Simulation summary

BaPbWO₅ in #12
functional: DFT (r2SCAN)
modulus of elasticity in shear: 16.9 GPa
Young modulus: 45 GPa

AlGeTe in #166
functional: r²SCAN+rVV10
calculated bandgap: 0.88 eV

TlBaBr₃ in #62
functional: hybrid DFT (HSE06)
calculated Eg (direct): 4.73 eV

Li₂TaNbO₆ in #25
functional: SCAN
remark: doubtful
directionally averaged hole effective mass (harmonic mean): 1.649 m₀